[DFT (r2SCAN)] PtZn3 intermetallic (Pm-3m), (2 1 1) surface plane: work function = 4.54 eV